r²SCAN predicts that Cu₃Er₂TlS₅ in Cmcm has a static dielectric constant κ of 18.8.